Rb2K2RuO4 (C2/m) was studied in DFT-r2SCAN, where its unit-cell volume (Z = 2) equals 360.9 Å³ and its volume per atom equals 20.05 Å³.
MoW$_3$Te$_8$ (P$\bar{6}$m2) was studied in DFT (LDA), where its unit-cell volume equals 326.8 Å³ and its number of formula units Z equals 1.